NbZrGe2O8 in P-4m2 / SevenNet-l3i5 (machine-learned potential) / cell volume (Z = 1): 133.1 Å³
V7Ir in Im-3m / HISS / cell volume (Z = 2): 206.0 Å³ / volume per atom: 12.88 Å³
Au3 Y1 in Pmmn / HSEsol / cell volume: 153.0 Å³ / number of formula units Z: 2
Mg2 N3 Nb1 in P21/c / r2SCAN / cell volume (Z = 4): 252.7 Å³ / volume per atom: 10.53 Å³
Mg2Cd2TeSe3 in Cm / r2SCAN+rVV10 / cell volume: 458.7 Å³ / number of formula units Z: 2
Ru2Rh in I4/mmm / r2SCAN / cell volume (6 atoms): 81.59 Å³ / volume per atom: 13.60 Å³
Nb2 Se5 in I4/mmm / PBE / cell volume: 565.4 Å³ / number of formula units Z: 2
Heusler HfPd2In / LAK / cell volume: 296.0 Å³ / number of atoms in the cell: 16
Mo1 Pt1 Rh1 W1 in Pmmm / PET-OMAD-S (machine-learned potential) / cell volume: 58.53 Å³ / number of atoms in the cell: 4 / volume per atom: 14.63 Å³
HfNb2Mo3 in Cmmm / HSEsol / cell volume (12 atoms): 199.6 Å³
B-type Y2O3 / SevenNet-l3i5 (machine-learned potential) / cell volume: 424.5 Å³ / number of atoms in the cell: 30
MnCoP2 in Pmn21 / r2SCAN / cell volume: 93.28 Å³ / number of atoms in the cell: 8 / volume per atom: 11.66 Å³
ZrPd2Mg in Fm-3m / HSE06 / cell volume (16 atoms): 276.7 Å³
Cs2PoO3 in P21/c / r2SCAN / cell volume: 609.6 Å³ / number of formula units Z: 4
GaScInN3 in Imm2 / r2SCAN / cell volume: 135.2 Å³ / number of formula units Z: 2
Cr1 Se2 Tl1 in R-3m / r2SCAN+rVV10 / cell volume (hexagonal axes, Z = 3): 277.4 Å³ / volume per atom: 23.12 Å³